crystal, symmetry, method, average interband contribution to Im(ε) in the 800–2500 nm range
Zr2CuAs, Amm2, DFT (r2SCAN), 19
Zr3Te, P21/m, DFT (r2SCAN), 37
Pd5Cu2Al, Pbam, DFT (r2SCAN), 49
ScHf2InN, P4/mmm, DFT (r2SCAN), 19
Zr4NiRu, I422, DFT (r2SCAN), 53
Rb2RhBr2Cl4, I4/mmm, r2SCAN+rVV10, 0.61
Ca2IrGa3, R-3m, DFT (r2SCAN), 32
VCuSb, I4/mmm, DFT (r2SCAN), 23
Zr8NS2, C2/m, DFT (r2SCAN), 41
Ti2MnCoIr2Ga2, P-4m2, DFT (r2SCAN), 25
Hf5ZnIn4, P4/mmm, DFT (r2SCAN), 28
Y8SiTe4S3, R-3m, r2SCAN+rVV10, 16